DFT results

Calculations on CdZn3Se4 [P-43m] with r2SCAN yield a volume at 300 K of 24.37 Å³/atom, a density at 300 K of 5.32 g/cm³, a static bulk modulus of 61 GPa, a bulk modulus at 0 K of 60 GPa, a bulk modulus at 300 K of 60 GPa and a heat capacity at constant pressure at 300 K of 191.2 J/(mol K).

With r2SCAN, we obtain for Ga-substituted Ni3Al4 (10 of 32 Al sites) a volume change on forming from the elements of -8.86 %, a heat of formation of -0.586 eV/atom and an energy above competing phases of 0.0040 eV/atom.

With r2SCAN, we obtain for Hf3Nb3Sn2 [R32] an energy above hull of 71 meV/atom, a cohesive energy of 5.82 eV/atom, a states at Fermi level of 1.26 per eV per atom, an unenhanced Sommerfeld coefficient of 23.76 mJ/(mol K²), a density of 10.87 g/cm³ and a formation energy with spin-orbit coupling of -0.214 eV/atom.

With PBEsol+DMFT, we obtain for Ni6Ag2Sn4BiSb [P1] an electronic heat capacity coefficient γ of 19.04 mJ/(mol K²).